EAM (force field) run on W3Ag in Immm (remark: doubtful: it relaxed to a cell whose proportions differ from the given one's by over 8%) finished: atomic volume = 16.6 A^3/atom